Computed values

Calculations on Na on Mg's site in MgO (space group Fm-3m) with DD-RSH-CAM (remark: further charges may be stable) yield a zero-phonon line for electron capture in charge state 0 of 6.76 eV, an E$_{rel}$ (e⁻ capture at q = 0) of 1.56 eV, a mean energy of the phonons coupled to electron capture by a center of charge 0 of 67 meV, a HR factor S, lower limit (e⁻ capture, charge state 0) of 23.5 and an emission peak energy for radiative electron capture in charge state 0 of 5.20 eV. With r2SCAN with HSE06 band edges, we obtain for a S$_{Cl}$ center in La(CN$_{2}$)Cl (space group P2$_{1}$/m) a zero-phonon line for electron capture in charge state 0 of 3.62 eV, an E$_{rel}$ (e⁻ capture at q = 0) of 0.90 eV, a mean energy of the phonons coupled to electron capture by a center of charge 0 of 37 meV, a HR factor S, lower limit (e⁻ capture, charge state 0) of 24.4, a classical barrier for electron capture by multiphonon emission at a center of charge 0 of 2.04 eV and an emission peak energy for radiative electron capture in charge state 0 of 2.71 eV. Calculations on a Li$_{Mg}$ center in Mg$_{2}$TeSe (space group I$\bar{4}$2d) with r2SCAN+rVV10 with HSE06 band edges yield a zero-phonon line for electron capture in charge state 0 of 2.22 eV, an E$_{rel}$ (e⁻ capture at q = 0) of 0.60 eV, a mean energy of the phonons coupled to electron capture by a center of charge 0 of 25 meV, a HR factor S, lower limit (e⁻ capture, charge state 0) of 23.9, a classical barrier for electron capture by multiphonon emission at a center of charge 0 of 1.10 eV and an emission peak energy for radiative electron capture in charge state 0 of 1.62 eV. With r2SCAN with HSE06 band edges, we obtain for Be on B's site in BaAl(BO3)F2 (space group P-62c) (remark: further charges may be stable) a zero-phonon line for electron capture in charge state 0 of 6.70 eV. With r2SCAN with HSE06 band edges, we obtain for a Co$_{Mo}$ center in Y$_{2}$Mo$_{3}$O$_{12}$ (space group Pba2) (site 4c at 0.2 0.51 0.09) (remark: further charges may be stable) a no-phonon line energy for hole trapping by the defect in charge state -2 of 3.07 eV, an E$_{rel}$ (h⁺ capture at q = -2) of 1.02 eV, an average phonon energy ⟨ħω⟩ for hole trapping at a defect of charge -2 of 71 meV, a lower-bound estimate of the Huang–Rhys parameter S for hole trapping in charge state -2 of 14.4, a crossing-point barrier for nonradiative multiphonon hole capture by the center in charge state -2 of 1.03 eV and a PL band maximum ħω_max for radiative capture of a VBM hole in charge state -2 of 2.05 eV. With r2SCAN with HSE06 band edges, we obtain for a V$_{Te}$ center in BaWTeO$_{5}$F$_{2}$ (space group P2$_{1}$/c) (remark: further charges may be stable) a zero-phonon line for electron capture in charge state -3 of 1.68 eV, an E$_{rel}$ (e⁻ capture at q = -3) of 1.06 eV, a mean energy of the phonons coupled to electron capture by a center of charge -3 of 52 meV, a HR factor S, lower limit (e⁻ capture, charge state -3) of 20.3 and a classical barrier for electron capture by multiphonon emission at a center of charge -3 of 0.09 eV. With r2SCAN with HSE06 band edges, we obtain for S vacancy in Tl3BS3 (space group P21/m) (site 4f at 0.25 0.59 0.18) (remark: further charges may be stable) a no-phonon line energy for hole trapping by the defect in charge state 0 of 1.37 eV, an E$_{rel}$ (h⁺ capture at q = 0) of 0.85 eV, a PL band maximum ħω_max for radiative capture of a VBM hole in charge state 0 of 0.52 eV and a 300 K emission peak width (FWHM) for capture of a VBM hole by the 0 charge state of 0.52 eV. Calculations on a V$_{Mg}$ center in Mg$_{2}$Cd$_{3}$Se$_{5}$ (space group I$\bar{4}$m2) with r2SCAN+rVV10 with HSE06 band edges yield a zero-phonon line for electron capture in charge state -1 of 1.01 eV, an E$_{rel}$ (e⁻ capture at q = -1) of 0.55 eV, a mean energy of the phonons coupled to electron capture by a center of charge -1 of 20 meV, a HR factor S, lower limit (e⁻ capture, charge state -1) of 27.9, a classical barrier for electron capture by multiphonon emission at a center of charge -1 of 0.10 eV and an emission peak energy for radiative electron capture in charge state -1 of 0.46 eV. With r2SCAN+rVV10 with HSE06 band edges, we obtain for a Mn$_{Sb}$ center in Sb$_{2}$S$_{3}$ (space group C2/m) (site 4i at 0.25 0 0.68) a zero-phonon line for electron capture in charge state 0 of 1.20 eV, an E$_{rel}$ (e⁻ capture at q = 0) of 0.51 eV, a mean energy of the phonons coupled to electron capture by a center of charge 0 of 30 meV, a HR factor S, lower limit (e⁻ capture, charge state 0) of 17.1, a classical barrier for electron capture by multiphonon emission at a center of charge 0 of 0.23 eV and an emission peak energy for radiative electron capture in charge state 0 of 0.68 eV. With r2SCAN with HSE06 band edges, we obtain for interstitial Co in beta-Ga2O3 (space group C2/m) (remark: further charges may be stable) a zero-phonon line for electron capture in charge state +3 of 2.58 eV, a classical barrier for electron capture by multiphonon emission at a center of charge +3 of 0.84 eV and an emission peak energy for radiative electron capture in charge state +3 of 1.71 eV. Calculations on a V$_{Te}$ center in cubic ZnTe with r2SCAN+rVV10 with HSE06 band edges yield a no-phonon line energy for hole trapping by the defect in charge state +1 of 1.32 eV, an E$_{rel}$ (h⁺ capture at q = +1) of 0.78 eV, an average phonon energy ⟨ħω⟩ for hole trapping at a defect of charge +1 of 12 meV, a lower-bound estimate of the Huang–Rhys parameter S for hole trapping in charge state +1 of 65.6, a crossing-point barrier for nonradiative multiphonon hole capture by the center in charge state +1 of 0.09 eV and a PL band maximum ħω_max for radiative capture of a VBM hole in charge state +1 of 0.53 eV. Calculations on N on O's site in SrNb2O6 (space group P21/c) (site 4e at 0.45 0.64 0.71) with r2SCAN with HSE06 band edges yield a zero-phonon line for electron capture in charge state 0 of 2.62 eV. Calculations on a V$_{Cu}$ center in La$_{3}$CuSiS$_{7}$ (space group P6$_{3}$) with r2SCAN with HSE06 band edges (remark: further charges may be stable) yield a zero-phonon line for electron capture in charge state 0 of 2.25 eV, an E$_{rel}$ (e⁻ capture at q = 0) of 0.31 eV, a mean energy of the phonons coupled to electron capture by a center of charge 0 of 24 meV, a HR factor S, lower limit (e⁻ capture, charge state 0) of 13.1, a classical barrier for electron capture by multiphonon emission at a center of charge 0 of 3.02 eV and an emission peak energy for radiative electron capture in charge state 0 of 1.94 eV. Calculations on a V$_{O}$ center in Pb$_{2}$B$_{2}$O$_{5}$ (space group P1) (site 1a at 0.9 0.43 0.41) with r2SCAN with HSE06 band edges (remark: further charges may be stable) yield a no-phonon line energy for hole trapping by the defect in charge state 0 of 2.35 eV, an E$_{rel}$ (h⁺ capture at q = 0) of 0.92 eV, an average phonon energy ⟨ħω⟩ for hole trapping at a defect of charge 0 of 37 meV, a crossing-point barrier for nonradiative multiphonon hole capture by the center in charge state 0 of 0.55 eV, a PL band maximum ħω_max for radiative capture of a VBM hole in charge state 0 of 1.43 eV and a 300 K emission peak width (FWHM) for capture of a VBM hole by the 0 charge state of 0.55 eV. Calculations on a Fe$_{Mg}$ center in MgCdSi$_{2}$As$_{4}$ (space group I$\bar{4}$) with r2SCAN with HSE06 band edges yield a no-phonon line energy for hole trapping by the defect in charge state -1 of 1.33 eV, an E$_{rel}$ (h⁺ capture at q = -1) of 0.12 eV, an average phonon energy ⟨ħω⟩ for hole trapping at a defect of charge -1 of 24 meV, a lower-bound estimate of the Huang–Rhys parameter S for hole trapping in charge state -1 of 5.0, a crossing-point barrier for nonradiative multiphonon hole capture by the center in charge state -1 of 3.04 eV and a PL band maximum ħω_max for radiative capture of a VBM hole in charge state -1 of 1.21 eV. Calculations on a V$_{Sm}$ center in RbSmMo$_{2}$O$_{8}$ (space group Pbcn) with r2SCAN with HSE06 band edges (remark: further charges may be stable) yield a zero-phonon line for electron capture in charge state -2 of 2.61 eV and a mean energy of the phonons coupled to electron capture by a center of charge -2 of 65 meV.